DFT results

Al2Ga8NiLa3 in Pmmm, orthorhombic; DFT (r2SCAN); volume-normalized absorption cross section of a small nanosphere in water (400–700 nm): 12 μm²/μm³; volume-normalized absorption cross section of a small nanosphere in water (700–1350 nm): 4.2 μm²/μm³